First-principles data

| formula | space group | functional | result |
|---|---|---|---|
| Na3Rh(NO2)6 | #166 | r2SCAN meta-GGA | shear modulus 17.9 GPa; tensile modulus 46.3 GPa; Poisson's ratio 0.29; ρ 2.77 g/cc; incompressibility K 37.1 GPa; Ranganathan–Ostoja-Starzewski anisotropy index 0.77 |
| HfZrSe2 | #187 | r²SCAN+rVV10 | shear modulus 83 GPa; tensile modulus 206 GPa |
| LaCoGa2 | #65 | r2SCAN meta-GGA | shear modulus 43.6 GPa; tensile modulus 112 GPa; Poisson's ratio 0.28; ρ 7.01 g/cc; incompressibility K 83.9 GPa; Ranganathan–Ostoja-Starzewski anisotropy index 0.14 |
| NdCrS3 | #62 | r2SCAN meta-GGA | shear modulus 55.3 GPa; tensile modulus 139 GPa; Poisson's ratio 0.25; ρ 5.06 g/cc; incompressibility K 93.6 GPa; Ranganathan–Ostoja-Starzewski anisotropy index 0.33 |
| TiW3 | P4/mmm | r2SCAN meta-GGA | shear modulus 75.2 GPa; tensile modulus 206 GPa; Poisson's ratio 0.37; ρ 15.8 g/cc; incompressibility K 261 GPa; Ranganathan–Ostoja-Starzewski anisotropy index 0.09 |
| YIr2Si2 | #129 | r2SCAN meta-GGA | shear modulus 71 GPa; tensile modulus 190 GPa |
| BaIn6Sn2 | #123 | r2SCAN meta-GGA | shear modulus 5.1 GPa; tensile modulus 14.7 GPa; Poisson's ratio 0.43; ρ 6.64 g/cc; incompressibility K 37.3 GPa; Ranganathan–Ostoja-Starzewski anisotropy index 1.8 |
| La3Ni4Si4 | #71 | r2SCAN meta-GGA | shear modulus 41.6 GPa; tensile modulus 111 GPa; Poisson's ratio 0.33; ρ 6.24 g/cc; incompressibility K 109 GPa; Ranganathan–Ostoja-Starzewski anisotropy index 0.19 |
| ZnZrF6 | #148 | r2SCAN meta-GGA | shear modulus 23 GPa; tensile modulus 43 GPa |
| AuZnAl | #70 | r2SCAN meta-GGA | shear modulus 18 GPa; tensile modulus 50 GPa |
| Na3W2O7 | #36 | r²SCAN+rVV10 | shear modulus 60 GPa; tensile modulus 153 GPa |
| Ca8Ni2Ag | #2 | r2SCAN meta-GGA | shear modulus 11.6 GPa; tensile modulus 30.1 GPa; Poisson's ratio 0.30; ρ 2.61 g/cc; incompressibility K 24.7 GPa; Ranganathan–Ostoja-Starzewski anisotropy index 1.2 |
| BaTaO2N | #123 | r²SCAN+rVV10 | shear modulus 140 GPa; tensile modulus 344 GPa |
| Na3Ag3Sb2 | #166 | r²SCAN+rVV10 | shear modulus 15 GPa; tensile modulus 39 GPa |
| VMoNi4 | #12 | r2SCAN meta-GGA | shear modulus 101 GPa; tensile modulus 267 GPa; Poisson's ratio 0.32; ρ 9.14 g/cc; incompressibility K 245 GPa; Ranganathan–Ostoja-Starzewski anisotropy index 1.4 |
| AgAlP2S6 | #43 | r2SCAN meta-GGA | shear modulus 13.6 GPa; tensile modulus 35.1 GPa; Poisson's ratio 0.29; ρ 2.89 g/cc; incompressibility K 23.7 GPa; Ranganathan–Ostoja-Starzewski anisotropy index 3.2 |
| C21H21OP | R3 | r²SCAN+rVV10 | shear modulus 3.8 GPa; tensile modulus 10.2 GPa; Poisson's ratio 0.35; ρ 1.29 g/cc; incompressibility K 11.5 GPa; Ranganathan–Ostoja-Starzewski anisotropy index 2.7 |
| C5H9ErN2O8 | #20 | r²SCAN+rVV10 | shear modulus 15.1 GPa; tensile modulus 41.1 GPa; Poisson's ratio 0.36; ρ 2.61 g/cc; incompressibility K 44.5 GPa; Ranganathan–Ostoja-Starzewski anisotropy index 1.2 |
| rock-salt InTe | - | r²SCAN+rVV10 | shear modulus 16 GPa; tensile modulus 42 GPa |
| Sn5Se4 | #14 | r²SCAN+rVV10 | shear modulus 11 GPa; tensile modulus 28 GPa |
| YHfN2 | #141 | r2SCAN meta-GGA | shear modulus 161 GPa; tensile modulus 389 GPa |
| Ti2N2S | #164 | r2SCAN meta-GGA | shear modulus 87.0 GPa; tensile modulus 225 GPa; Poisson's ratio 0.29; ρ 4.28 g/cc; incompressibility K 181 GPa; Ranganathan–Ostoja-Starzewski anisotropy index 0.66 |
| VW3Se5S3 | #160 | r²SCAN+rVV10 | shear modulus 37 GPa; tensile modulus 90 GPa |
| Hg8Cd23OsTe32 | #16 | r²SCAN+rVV10 | shear modulus 13 GPa; tensile modulus 34 GPa |